Simulation summary

orthorhombic MgHf₂N₃ (space group Pnma) / DFT (r2SCAN) / absorptive part of the interband relative permittivity at 0.5 eV 14 / absorptive part of the interband relative permittivity at 0.75 eV 8.3 / absorptive part of the interband relative permittivity at 1 eV 8.7 / absorptive part of the interband relative permittivity at 1.25 eV 5.6 / absorptive part of the interband relative permittivity at 1.5 eV 3.7 / absorptive part of the interband relative permittivity at 2 eV 1.9
monoclinic Y₈C₄Bi (space group C2/m) / DFT (r2SCAN) / heat of formation -0.5 eV/atom
CaHf3N4 (space group C2/m) / Meep, on r²SCAN / wire-grid polarizer extinction ratio at 248 nm 20.4 dB / WGP transmission T (λ = 248 nm) 53 %
monoclinic La₂SnTe(001) surface (space group C2/c) / r²SCAN+rVV10 / electron work function 3.6 eV
junction between MgS and In₀.₁₂₅Ga₀.₈₇₅As₀.₇₅P₀.₂₅, pseudomorphic on Ge(110) / HSE06 + SOC / valence-band edge of the first layer above that of the second layer -2.60 eV / calculated band gap E_g of the first layer 4.53 eV / calculated band gap E_g of the second layer 1.38 eV
orthorhombic AgNb₃O₈ (space group Ibam), substitutional carbon on the oxygen site, on the 8j site with fractional coordinates 0.01, 0.17, 0 / r²SCAN with HSE06 band edges (remark: further charges may be stable) / number of unpaired electrons (q = +4) 0.00 / number of unpaired electrons (q = +3) 1 / number of unpaired electrons (q = +2) 0.00 / number of unpaired electrons (q = -2) 0.00
La3BeScS7 (space group P63) / a calculation of effective masses (r²SCAN on HSE06's structure, without spin-orbit coupling) / CB to CB+1 separation ΔE at the CBM k-point 1.14 eV / minimum VB1–VB2 splitting over states near the VBM 0.00 eV / lowest hole effective mass in any crystal direction 0.93 mₑ / maximum eigenvalue of the hole effective-mass tensor 1.18 mₑ / depth of the highest opposite-spin valence state below the valence band maximum 0.00 eV / energy separation between the highest and second-highest valence bands at the VBM k-point 0.02 eV
cubic InSb(110) with an orthorhombic Ru₅Si₃(110) overlayer / r²SCAN+rVV10 with HSE06 band edges (remark: this method failed a lab check: a barrier's change between two metals on one substrate) / n-type SBH -0.270 eV / p-type SBH 0.358 eV
cubic FeCo(110) with a cubic ScPt(110) overlayer / r²SCAN+rVV10 / work of separation (WoS) 3.44 J m-2 / shortest interatomic distance across the interface 2.62 angstrom / work function of the film minus that of the substrate -1.32 eV
triclinic Ba₈Bi₄O₁₇ (space group P1), holes / HSE06 + SOC / thermopower S with 1e+18 carriers/cm³ at 600 K 540 μV K⁻¹ / thermopower S with 1e+19 carriers/cm³ at 600 K 341 μV K⁻¹ / thermopower S with 1e+20 carriers/cm³ at 600 K 145 μV K⁻¹
YRh2Ge2 (space group I4/mmm) / DFT (r2SCAN) / superconducting gap Δ 0.065 meV / London magnetic penetration depth 57 nm / ξ 1000 nm / electronic specific heat coefficient γ including electron-phonon enhancement 9.4 mJ/(K² mol of formula units) / sum of the spin-up and spin-down DOS at the Fermi energy 0.56 per eV per atom / unscreened plasma frequency 4.1 eV
orthorhombic AgNb₂F₁₁ (space group Ibam) / DFT (r2SCAN) / K 27.5 GPa